DFT results

[DFT-PBE] Co3PdTe4 [P2/m, No. 10] (remark: doubtful): unit-cell volume (Z = 1) = 150.1 Å³
[WC] face-centered cubic Cu: unit-cell volume = 45.26 Å³, number of atoms in the cell = 4
[rev-vdW-DF2] MgIn2Se4 [I-4]: unit-cell volume = 398.3 Å³, number of atoms in the cell = 14, volume per atom = 28.45 Å³
[DFT-r2SCAN] Pt3CoGe4 [Pm]: unit-cell volume (Z = 1) = 123.7 Å³, volume per atom = 15.47 Å³
[DFT-r2SCAN] BaPdSbO6 [P312, No. 149]: unit-cell volume (9 atoms) = 139.6 Å³
[GFN1-xTB (tight binding)] Sn5SiGe6 [P31m, No. 157]: unit-cell volume = 326.0 Å³, number of atoms in the cell = 12
[PET-OMAD-S (machine-learned potential)] In2Al2AsSb3 [Pmm2, No. 25]: unit-cell volume = 240.3 Å³, number of formula units Z = 1
[DFT-r2SCAN] calcite-type FeBO3 [R-3c]: unit-cell volume (hexagonal axes, 30 atoms) = 268.5 Å³
[DFT-r2SCAN] Cs2Rh2AlAs2Te2 [P-4m2, No. 115]: unit-cell volume (Z = 1) = 263.8 Å³
[DFT-PBEsol] MgZr3Sc3Sn [Pm, No. 6]: unit-cell volume = 175.3 Å³, number of formula units Z = 1
[DFT-PBE] natalyite (NaVSi2O6): unit-cell volume = 440.8 Å³, number of atoms in the cell = 40
[PET-MAD-S 1.6 (machine-learned potential)] rock-salt PbTe [Fm-3m]: unit-cell volume (8 atoms) = 281.0 Å³
[MACE-MPA-0 (machine-learned potential)] Ba2CdBiAs [Cmc21, No. 36]: unit-cell volume (Z = 4) = 743.6 Å³, volume per atom = 37.18 Å³
[DFT-r2SCAN] MgHgSi2P4 [I-4]: unit-cell volume (16 atoms) = 335.8 Å³, volume per atom = 20.99 Å³
[DFT-r2SCAN] Ba2Mg15Al2 [R-3m, No. 166]: unit-cell volume (hexagonal axes, Z = 3) = 1457 Å³, volume per atom = 25.57 Å³
[PBE+D3(BJ)] WMoS2Te2 [P3m1]: unit-cell volume (6 atoms) = 122.0 Å³
[DFT-PBE] Pt2Mo-type VNi2 [Immm]: unit-cell volume (Z = 2) = 68.83 Å³
[r²SCAN+D3(BJ)] 1T-PdS2 [P-3m1, No. 164]: unit-cell volume (Z = 1) = 52.01 Å³, volume per atom = 17.34 Å³
[DFT-r2SCAN] TaNbN2 [P-6, No. 174]: unit-cell volume = 136.8 Å³, number of formula units Z = 3
[r²SCAN+rVV10] CsClF2 [I4/mcm, No. 140]: unit-cell volume (16 atoms) = 356.6 Å³, volume per atom = 22.29 Å³
[DFT (LDA)] Li2IrIn [F-43m, No. 216]: unit-cell volume (Z = 4) = 236.4 Å³
[rigid-ion Morse (force field)] TiGeO4 [Cmmm]: unit-cell volume = 119.1 Å³, number of formula units Z = 2
[DFT-r2SCAN] Li2Ga2TiGeO8 [P2221, No. 17]: unit-cell volume = 282.2 Å³, number of atoms in the cell = 28
[SevenNet-0 (machine-learned potential)] NbPt2 [Immm, No. 71]: unit-cell volume = 97.51 Å³, number of formula units Z = 2
[DFT-r2SCAN] Ru7Ir [P-6m2, No. 187]: unit-cell volume = 108.6 Å³, number of atoms in the cell = 8
[DFT-PBEsol] TaTiSi [P3212]: unit-cell volume = 140.5 Å³, number of atoms in the cell = 9
[HSEsol] YFe3 [R-3m, No. 166]: unit-cell volume (hexagonal axes, Z = 9) = 581.8 Å³
[PET-MAD-S 1.6 (machine-learned potential)] Ge2BiSbTe5 [Cm, No. 8]: unit-cell volume (18 atoms) = 588.4 Å³, volume per atom = 32.69 Å³
[DFT-r2SCAN] monoclinic double perovskite Lu2NiMnO6: unit-cell volume = 209.0 Å³, number of atoms in the cell = 20
[DFT-PBEsol] LaAg3O4 [Pm-3n]: unit-cell volume (16 atoms) = 223.3 Å³, volume per atom = 13.95 Å³
[PBE+D3(BJ)] tetragonal AgI [P4/nmm]: unit-cell volume = 120.6 Å³, number of atoms in the cell = 4
[MACE-MPA-0 (machine-learned potential)] NaKSe [R-3m]: unit-cell volume (hexagonal axes, Z = 6) = 636.1 Å³, volume per atom = 35.34 Å³